{"formula": "tetragonal La4ZnAl3", "sg": "P4/mmm", "xc": "DFT (r2SCAN)", "V_zz(Zn) [×10²¹ V/m²]": 0.89, "η of the EFG at Zn": 0.00, "Zn quadrupolar coupling constant C_Q (absolute value) [MHz]": 2.62, "highest Zn NQR frequency [MHz]": 0.785}
{"formula": "orthorhombic C18H10N2S2", "sg": "Pmn21", "xc": "r2SCAN+rVV10", "V_zz(N) [×10²¹ V/m²]": -9.39, "η of the EFG at N": 0.28, "N quadrupolar coupling constant C_Q (absolute value) [MHz]": 4.64, "highest N NQR frequency [MHz]": 3.80}
{"formula": "La4PdC", "sg": "C2/c", "xc": "DFT (r2SCAN)", "V_zz(C) [×10²¹ V/m²]": -0.28}
{"formula": "monoclinic Ca4GaNbO8", "sg": "P21/c", "xc": "DFT (r2SCAN)", "V_zz(Ga) [×10²¹ V/m²]": 4.33, "η of the EFG at Ga": 0.80, "Ga quadrupolar coupling constant C_Q (absolute value) [MHz]": 17.9, "highest Ga NQR frequency [MHz]": 9.86, "V_zz(Nb) [×10²¹ V/m²]": 3.28, "η of the EFG at Nb": 0.83}
{"formula": "monoclinic RuIrS4", "sg": "P21/c", "xc": "DFT (r2SCAN)", "V_zz(Ru) [×10²¹ V/m²]": -3.91, "η of the EFG at Ru": 0.39, "Ru quadrupolar coupling constant C_Q (absolute value) [MHz]": 43.5, "highest Ru NQR frequency [MHz]": 12.7}
{"formula": "monoclinic TlMnInCl4", "sg": "P21/m", "xc": "r2SCAN+U+rVV10", "V_zz(In) [×10²¹ V/m²]": -2.48, "η of the EFG at In": 0.23, "In quadrupolar coupling constant C_Q (absolute value) [MHz]": 46.3, "highest In NQR frequency [MHz]": 7.69}
{"formula": "orthorhombic ZrSn2", "sg": "Fddd", "xc": "DFT (r2SCAN)", "V_zz(Zr) [×10²¹ V/m²]": -2.32, "η of the EFG at Zr": 0.10, "Zr quadrupolar coupling constant C_Q (absolute value) [MHz]": 9.87, "highest Zr NQR frequency [MHz]": 2.96, "V_zz(Sn) [×10²¹ V/m²]": -15.6, "η of the EFG at Sn": 0.57}
{"formula": "monoclinic RbAsF4", "sg": "P21", "xc": "DFT (r2SCAN)", "V_zz(Rb) [×10²¹ V/m²]": 1.66, "η of the EFG at Rb": 0.79, "Rb quadrupolar coupling constant C_Q (absolute value) [MHz]": 5.35, "highest Rb NQR frequency [MHz]": 2.94, "V_zz(As) [×10²¹ V/m²]": -23.5, "η of the EFG at As": 0.24}
{"formula": "orthorhombic K2Ag2HfS4", "sg": "C222", "xc": "r2SCAN+rVV10", "V_zz(K) [×10²¹ V/m²]": 0.76, "η of the EFG at K": 0.75, "K quadrupolar coupling constant C_Q (absolute value) [MHz]": 1.11, "highest K NQR frequency [MHz]": 0.605, "V_zz(Hf) [×10²¹ V/m²]": -2.33, "η of the EFG at Hf": 0.39}
{"formula": "hexagonal Ba5In2Al3Sn", "sg": "P-6m2", "xc": "DFT (r2SCAN)", "V_zz(In) [×10²¹ V/m²]": -1.48, "η of the EFG at In": 0.00, "In quadrupolar coupling constant C_Q (absolute value) [MHz]": 27.6, "highest In NQR frequency [MHz]": 4.61, "V_zz(Al) [×10²¹ V/m²]": 0.72, "η of the EFG at Al": 0.99}
{"formula": "Sr3Au4Al2", "sg": "C2/m", "xc": "DFT (r2SCAN)", "V_zz(Al) [×10²¹ V/m²]": 1.73, "η of the EFG at Al": 0.45, "Al quadrupolar coupling constant C_Q (absolute value) [MHz]": 6.14, "highest Al NQR frequency [MHz]": 1.77}
{"formula": "tetragonal NbCo2Ru", "sg": "P4/mmm", "xc": "DFT (r2SCAN)", "V_zz(Nb) [×10²¹ V/m²]": 0.86, "η of the EFG at Nb": 0.00, "Nb quadrupolar coupling constant C_Q (absolute value) [MHz]": 6.67, "highest Nb NQR frequency [MHz]": 1.11, "V_zz(Co) [×10²¹ V/m²]": 1.66, "η of the EFG at Co": 0.33}
{"formula": "BaSrZnGa", "sg": "R3m", "xc": "r2SCAN+rVV10", "V_zz(Ga) [×10²¹ V/m²]": 2.03, "η of the EFG at Ga": 0.00, "Ga quadrupolar coupling constant C_Q (absolute value) [MHz]": 8.39, "highest Ga NQR frequency [MHz]": 4.19}
{"formula": "cubic Ba2MgPoO6", "sg": "Fm-3m", "xc": "DFT (r2SCAN)", "V_zz(Ba) [×10²¹ V/m²]": 0.00, "V_zz(Mg) [×10²¹ V/m²]": 0.00, "V_zz(Po) [×10²¹ V/m²]": 0.00, "V_zz(O) [×10²¹ V/m²]": 11.9, "η of the EFG at O": 0.00, "O quadrupolar coupling constant C_Q (absolute value) [MHz]": 7.34}
{"formula": "tetragonal ScCo4Sn4Ge2", "sg": "I-42m", "xc": "DFT (r2SCAN)", "V_zz(Sc) [×10²¹ V/m²]": 3.81, "η of the EFG at Sc": 0.00, "Sc quadrupolar coupling constant C_Q (absolute value) [MHz]": 20.3, "highest Sc NQR frequency [MHz]": 4.34, "V_zz(Co) [×10²¹ V/m²]": -3.47, "η of the EFG at Co": 0.19}
{"formula": "tetragonal LaNi2GaP", "sg": "P4/nmm", "xc": "DFT (r2SCAN)", "V_zz(La) [×10²¹ V/m²]": 6.27, "η of the EFG at La": 0.00, "La quadrupolar coupling constant C_Q (absolute value) [MHz]": 31.2, "highest La NQR frequency [MHz]": 6.69, "V_zz(Ga) [×10²¹ V/m²]": -3.35, "η of the EFG at Ga": 0.00}